Calculated properties

[r²SCAN] UNp2HfN4 in P2/m, #10: DOS at EF = 0.48 per eV per atom
[r²SCAN] Co12Ni17 in I-43m, #217: DOS at EF = 0.79 per eV per atom
[r2SCAN+rVV10] BaRuInP in P4/nmm, #129: DOS at EF = 0.26 per eV per atom
[r²SCAN] Sm2Rh3Ge in R-3m, #166: DOS at EF = 0.52 per eV per atom
[r²SCAN] Mg4ScS5 in I4/mmm, #139: DOS at EF = 0.16 per eV per atom
[r²SCAN] Li2NiAl8 in P4/mmm, #123: DOS at EF = 0.27 per eV per atom
[r²SCAN] Zr4SiSb7 in Pm, #6: DOS at EF = 0.25 per eV per atom
[r²SCAN] HfZr3Cu4 in Cm: DOS at EF = 0.86 per eV per atom
[r²SCAN] SrCu4Si2 in I4/mcm: DOS at EF = 0.29 per eV per atom
[r²SCAN] Cr5Fe in Cmmm: DOS at EF = 0.18 per eV per atom
[r²SCAN] BaIrSn in P21/c: DOS at EF = 0.50 per eV per atom
[r²SCAN] YRh2P in Cmcm: DOS at EF = 0.40 per eV per atom
[r2SCAN+rVV10] BaYbCdSb2 in Cmc21, #36: DOS at EF = 0.26 per eV per atom
[r²SCAN] Sc4GaTe in Pnma, #62: DOS at EF = 0.62 per eV per atom
[r²SCAN] Sc4GaAlO in Cmcm, #63: DOS at EF = 0.20 per eV per atom
[r²SCAN] Ti3Ir2Cu in Cmmm, #65: DOS at EF = 0.47 per eV per atom
[r²SCAN] Mn2GaAl in Pmmm: DOS at EF = 0.33 per eV per atom
[r²SCAN] Pt3Ag2 in P-3m1, #164: DOS at EF = 0.68 per eV per atom
[r²SCAN] NiCr2Te4 in Fd-3m, #227: DOS at EF = 0.60 per eV per atom
[r²SCAN] Y2NiRh4B4 in Fmmm, #69: DOS at EF = 0.37 per eV per atom
[r²SCAN] YRh3H6 in R32, #155: DOS at EF = 0.25 per eV per atom
[r²SCAN] Y6AuS5 in C2/m, #12: DOS at EF = 0.36 per eV per atom
[r²SCAN] V4CoPt5 in Pmmm, #47: DOS at EF = 0.68 per eV per atom
[r²SCAN] Ca3ZnGa2 in P4/mmm: DOS at EF = 0.50 per eV per atom